Simulation summary

tetragonal TiPd12Sb3 (space group P4/mmm, tetragonal), Sb-121 Moessbauer spectrometry
functional: DFT-r2SCAN
mean isomer shift δ with respect to InSb: 0.73 mm/s

monoclinic Pd3Sb2Se2 (space group C2/m, monoclinic), Sb-121 Moessbauer spectrometry
functional: DFT-r2SCAN
mean isomer shift δ with respect to InSb: -3.04 mm/s

monoclinic SbF4 (space group P2_1/c, monoclinic), Sb-121 Moessbauer spectrometry
functional: r2SCAN+rVV10
mean isomer shift δ with respect to InSb: 0.53 mm/s